DFT results

Slack's formula on r2SCAN+U's elastic constants gives triclinic Cs5NiO2(O2)2 in P1 a lattice thermal conductivity at 300 K by Slack's formula of 0.2 W/(m K).